Calculated properties

PET-OMat-S (machine-learned potential) run on Ta2P (Pnma) finished: cell volume V = 190.8 Å³, number of atoms in the cell = 12
GGA-PBEsol run on trigonal TiWNb2Co8 (P3m1) finished: volume of the unit cell = 142.9 Å³, number of formula units Z = 1, volume per atom = 11.91 Å³
PET-OMAD-S (machine-learned potential) run on V2MoAu (P4/mmm) finished: unit cell volume = 57.93 Å³, number of atoms in the cell = 4
PET-MAD-S 1.6 (machine-learned potential) run on Rb2PbCdBr6 (P4/mmm) finished: volume of the unit cell (10 atoms) = 376.6 Å³, volume per atom = 37.66 Å³
optB86b-vdW run on tetragonal GeCO4 (I-4) finished: volume of the conventional unit cell = 131.4 Å³, number of formula units Z = 2
r²SCAN run on wurtzite SiGe (P63mc) finished: volume of the conventional unit cell = 85.11 Å³, number of formula units Z = 2
HSE run on tetragonal Zr3Pd4Bi4 (I-42m) finished: volume of the conventional unit cell = 527.8 Å³, number of atoms in the cell = 22, volume per atom = 23.99 Å³
PET-OMat-S (machine-learned potential) run on monoclinic TiNb7N8 (P2/m) finished: unit-cell volume (16 atoms) = 174.3 Å³